Simulation summary

[DFT-PBEsol] rhombohedral TiBaF6 (R-3m): conventional cell volume (hexagonal axes, Z = 3) = 339.0 Å³
[DFT-HSE06] orthorhombic AlGa4As2Sb3 (Imm2): conventional cell volume = 529.1 Å³, number of formula units Z = 2, volume per atom = 26.45 Å³
[PW91] hexagonal WN2 (P6_3/mmc): conventional cell volume = 57.85 Å³, number of formula units Z = 2
[r2SCAN+rVV10] tetragonal Mg3NTe2 (I4/mmm): conventional cell volume = 499.7 Å³, number of formula units Z = 4
[DFT (LDA)] trigonal PtSn2S6 (P-3m1): conventional cell volume (Z = 1) = 180.1 Å³
[DFT-r2SCAN] Na4BeN2 (R-3m): conventional cell volume (hexagonal axes, Z = 3) = 305.1 Å³
[DFT-r2SCAN] Nb2Mn2Fe2Si5 (Ibam): conventional cell volume = 568.5 Å³, number of formula units Z = 4
[GFN1-xTB (tight binding)] orthorhombic Al4PAs3 (Amm2): conventional cell volume = 344.6 Å³, number of formula units Z = 2